DFT results

Calculations on AgZnGaTe3 [P-4] with DD-r2SCANH with spin-orbit coupling yield a theoretical band gap of 1.07 eV.
Calculations on rhombohedral ordered GeSe0.5S0.5 [R3m] with r2SCAN with spin–orbit coupling (remark: The undoped crystal's own electrons and holes change the coefficient by 10 μV/K or more up to 10¹⁹ per cm³ at 600 K and up to 10²⁰ at 900 K, and the second set's often at heavier doping and lower temperature too. Those values, of which some even have their sign reversed, hang on the gap, and on giving electrons and holes the same relaxation time. r2SCAN usually makes a gap too narrow. HSE06 gives these bands a gap of 0.64 eV) yield a undoped conductivity over relaxation time (a, 300 K) of 0.0018 ×10¹⁸ per Ω m s, a undoped conductivity over relaxation time (a, 600 K) of 0.19 ×10¹⁸ per Ω m s, a undoped conductivity over relaxation time (a, 900 K) of 1.1 ×10¹⁸ per Ω m s, a undoped conductivity over relaxation time (c, 600 K) of 0.35 ×10¹⁸ per Ω m s and a undoped conductivity over relaxation time (c, 900 K) of 2.0 ×10¹⁸ per Ω m s.